Calculated properties

[r2SCAN] Mg2Co3As in R-3m, No. 166: formation energy = -0.1 eV atom⁻¹
[PBEsol] MgCu3B in Amm2, No. 38: minimum optical phonon frequency ω_min at the Γ point (imaginary modes negative) = 66.44 cm⁻¹
[HSE06] MgAlSiN3 in Cc: net magnetic moment μ = 0.0 μB per atom
[sX-LDA] IrPTe in Pmn21, (010) surface, 19.6 Å film (remark: doubtful: it includes the strain energy of another functional's geometry): surface energy per unit area = 1.4 J m⁻²
[DD-RSH-CAM] PtO2 in P63mc, F on O's site, site 2a at 0 0 0.11: transition level ε(+1/0) measured from the VBM = 1.64 eV, transition level ε(+1/0) measured down from the CBM = 1.94 eV
[r2SCAN + SOC] MnPd3Cu2 in P-3m1, No. 164: Cu orbital moment for magnetization along the c axis = 0.003 μ_B, orbital moment per Cu atom (M ∥ a) = 0.002 μ_B
[r2SCAN] LuCd3 in Cmcm, No. 63: average volume of lutetium atoms by Bader partitioning = 17.2 Å^3, average volume of cadmium atoms by Bader partitioning = 24.2 Å^3
[r2SCAN] V3Zn2N in P4132: ε2 at 0.5 eV excluding the intraband (Drude) term = 83, ε2 at 0.75 eV excluding the intraband (Drude) term = 48, ε2 at 1 eV excluding the intraband (Drude) term = 41, ε2 at 1.25 eV excluding the intraband (Drude) term = 39, ε2 at 1.5 eV excluding the intraband (Drude) term = 32, ε2 at 2 eV excluding the intraband (Drude) term = 21
[r2SCAN] double perovskite NaLa2OsO6, at 300 K: heat-carrier mean free path (median) = 35 nm, median vg (heat carriers) = 2.6 km s⁻¹, median relaxation time of heat-carrying phonons = 12 ps
[PBEsol] BaLiSeF in P4/nmm, No. 129 (remark: without LO-TO splitting): highest phonon wavenumber at q = 0 (without LO–TO splitting) = 402 cm⁻¹
[r2SCAN] CaInSn in P63/mmc: 5s-projected electron count per In site in the occupied bands = 1.2, occupied In 5s band centre relative to EF = -6.56 eV, 5p-projected electron count per In site in the occupied bands = 2.4, occupied In 5p band centre relative to EF = -3.51 eV, 5s-projected electron count per Sn site in the occupied bands = 1.4, occupied Sn 5s band centre relative to EF = -7.84 eV
[r2SCAN] distrontium silicate (Sr2SiO4) in Fddd, No. 70, at 300 K: lattice thermal conductivity κL of an individual 100 nm crystallite along the a axis = 3.2 W m⁻¹ K⁻¹, phonon thermal conductivity in the b direction inside one 100 nm grain = 3.7 W m⁻¹ K⁻¹, lattice thermal conductivity along the c axis within a single 100 nm grain = 3.2 W m⁻¹ K⁻¹
[r2SCAN+rVV10] Cu2SiS3(010) covered by FeNi3(110): minimum interfacial distance = 2.15 Å, interface dipole Δ = -0.84 eV
[WC] SnPbGe3Si in Cc (remark: doubtful: it includes the strain energy of another functional's geometry): E_rel (reference: Cm ordering, 71% unlike pairs) = 0.382 meV/atom
[HSEsol] Au2CdGeSeSTe2 in Cm: calculated minimum direct band gap = 0.613 eV
[r2SCAN+rVV10] CaPtCl6 in C2/c: mean atoms-in-molecules (AIM) charge on Ca = 1.64 e, mean atoms-in-molecules (AIM) charge on Pt = 1.07 e, mean atoms-in-molecules (AIM) charge on Cl = -0.45 e
[r2SCAN] Zn(BF4)F in C2/c: pressure derivative of the band gap = -9.2 meV/GPa, calculated bandgap volume deformation potential αV = 0.23 eV, calculated rate of change of the minimum vertical gap with the natural logarithm of volume = 0.23 eV, B = 25.4 GPa
[HSE06] Tm6SbO12 in R-3 (remark: 4f levels left out): calculated single-spin-channel band gap = 5.85 eV
[r2SCAN] Pd21Ge8 in I41/a, No. 88, (100) surface, terminated by Pd0.5Ge (out of PdGe), with 2 Pd beneath: work function = 4.7 eV
[r2SCAN] W0.25Cr0.75 in Im-3m, No. 229, randomly substituted solid solution: mean absolute spin magnetic moment within Cr atomic spheres = 2.21 μ_B, mean absolute spin magnetic moment within W atomic spheres = 0.65 μ_B
[r2SCAN] TiPt3Al in C2/c, No. 15: Ti-3d N(EF) per eV per Ti atom = 0.75, Pt-5d N(EF) per eV per Pt atom = 0.21, Al-3p N(EF) per eV per Al atom = 0.22
[r2SCAN+rVV10] Rh(111) on Zr-ended CaZrO3(010) (orthorhombic perovskite structure) (remark: this method failed a lab check: a work of adhesion's change between two substrates): ideal work of separation = 1.63 J m⁻², work of adhesion (limited to the metal's work of cohesion) = 1.63 J m⁻², wetting angle = 113 °
[r2SCAN] MnAlSi in Fdd2, No. 43: ρ = 4.93 g/cm^3, energy above the convex hull of competing phases = 61 meV/atom, cohesion energy = 4.09 eV atom⁻¹
[PBEsol+U] lithium hexafluororhodate(IV) (Li2RhF6) in P42/mnm, No. 136 (remark: has imaginary modes): ε∞ = 2.86, refraction index = 1.69, birefringence Δn = 0.035, R (below Eg) = 0.066, αel = 8.91 Å³ per formula unit, frequency of the highest polar LO mode = 649 cm⁻¹